Computed values

Q: What does G0W0 with spin-orbit coupling give for Ca3Bi2Te6 (R-3m)?
A: The calculated band gap is 0.70 eV.

Q: What does DFT-r2SCAN give for GaZnHf4C2 (P-6m2, #187)?
A: The states at the Fermi level per eV per atom of its element (Hf 5d) is 0.55, the states at the Fermi level per eV per atom of its element (Zn 3d) is 0.015, the states at the Fermi level per eV per atom of its element (Ga 4s) is 0.021, the states at the Fermi level per eV per atom of its element (Ga 4p) is 0.19 and the states at the Fermi level per eV per atom of its element (C 2p) is 0.076.

Q: What does DFT-HSE06 give for SnZnAg2S2Se2 (Fmm2, #42)?
A: The volume is 24.8 Å³ per atom.

Task: estimate the r2SCAN+rVV10 result for MgSb2F12 (C2, #5).
Answer: hole mass (along b) 8.1 m_e and hole mass (along a) 10 m_e

Task: estimate the DFT-r2SCAN result for RuNiP6 (C2/m, #12).
Answer: density 4.63 g/cm³, energy above competing phases 31 meV/atom, cohesive energy 4.37 eV/atom and states at Fermi level 0.07 per eV per atom

Q: What does DFT-r2SCAN give for Cr3Mn4Se8 (R-3m, #166)?
A: The states at the Fermi level is 0.32 per eV per atom.

Q: What does DFT (LDA) give for a neutral vacant O site (site 1 of 4) in ScNaAs2O7 (C2, #5) (33-atom supercell, referenced to the pure elements) (remark: doubtful: it includes the strain energy of another functional's geometry)?
A: The formation energy is 2.96 eV.

Task: estimate the DFT-r2SCAN result for LiNaSe (Pnma, #62) (at a temperature of 300 K).
Answer: median free path (heat carriers) 13 nm, median speed (heat carriers) 2.1 km/s and median lifetime (heat carriers) 6.9 ps

Task: estimate the DFT-r2SCAN result for a neutral vacant Ti site in Ta3TiC4 (Pm-3m, #221) (under titanium-rich conditions).
Answer: unrelaxed formation energy 5.71 eV and change of net moment 0.0 μB

Q: What does DFT-r2SCAN give for BaGeO3 (P-1, #2)?
A: The bulk modulus is 58 GPa.

Task: estimate the r2SCAN+rVV10 result for CaAg2NpCl8 (P2/m).
Answer: sizes of spin moments (with spin-orbit coupling, Np) 2.74 μB

Q: What does DFT-r2SCAN give for Ga3MgCa (I-4m2, #119)?
A: The field gradient Vzz (Ca) is 1.27 ×10²¹ V/m², the field gradient's asymmetry (Ca) is 0.00, the quadrupole coupling size (Ca) is 1.25 MHz, the highest NQR line (Ca) is 0.269 MHz, the field gradient Vzz (Mg) is -1.28 ×10²¹ V/m² and the field gradient's asymmetry (Mg) is 0.00.

Task: estimate the DFT-r2SCAN result for SnAuSe2 (R-3m, #166).
Answer: absorption of a small sphere in water (400 to 700 nm) 9.6 μm²/μm³ and absorption of a small sphere in water (700 to 1350 nm) 5.9 μm²/μm³

Task: estimate the DFT-r2SCAN result for ScAl7N8 (Cm).
Answer: electron effective mass 0.32 electron masses

Q: What does DFT-HSE06 give for (NH4)2MnCl4·2H2O (I-42m, #121)?
A: The sizes of the largest moments within atomic spheres (Mn) is 4.25 μB.

Task: estimate the DFT-r2SCAN result for Pt2Fe (C2/m, #12).
Answer: states at Fermi level with spin-orbit coupling 0.51 per eV per atom and cohesive energy with spin-orbit coupling 5.21 eV/atom

Q: What does DFT-r2SCAN give for TaY3B7 (Cmcm, #63)?
A: The absorption of a small sphere in water (400 to 700 nm) is 15 μm²/μm³ and the absorption of a small sphere in water (700 to 1350 nm) is 7.6 μm²/μm³.

Q: What does r2SCAN+rVV10 shifted to the HSE06 gap give for UTe2Br2 (P-1, #2)?
A: The calculated onset above band gap is 0.07 eV, the onset of direct absorption at 10 per μm is 1.70 eV, the direct absorption at 589 nm is 9.3 per μm and the efficiency of an ideal solar cell 0.5 μm thick by direct absorption is 29.3 %.

Q: What does DFT (LDA) give for CrPd2Te4 (C2/m, #12) (parallel magnetic moments)?
A: The largest spin moment on one atom is 2.204 μB.

Task: estimate the DFT-r2SCAN result for Ni2CeGe2 (I4/mmm, #139).
Answer: absorption of a small sphere in water (400 to 700 nm) 19 μm²/μm³ and absorption of a small sphere in water (700 to 1350 nm) 7.0 μm²/μm³

Task: estimate the r2SCAN+rVV10 result for WS2 monolayer on a Ru(11-20) electrode.
Answer: unrelaxed work of separation 1.70 J/m², spacing 2.15 Å, work function of the contact 4.45 eV and change of vacuum level on adding the sheet 0.226 eV

Task: estimate the DFT-PBEsol result for Fe4USi4 (I4/m, #87) (remark: not the ground state; doubtful).
Answer: magnetic moment 0.22 μB per atom

Task: estimate the DFT-r2SCAN result for Al6CdZn2W3 (Fmmm, #69).
Answer: mean distance from Cd to its 12 nearest neighbours 2.803 Å

Task: estimate the DFT-r2SCAN result for Ba2B2O5 (P2_1/c, #14).
Answer: electron Frohlich coupling 3.08, electron polaron binding 152 meV, electron polaron mass 1.0 m_e, hole Frohlich coupling 11.0 and mean longitudinal polar phonon 47 meV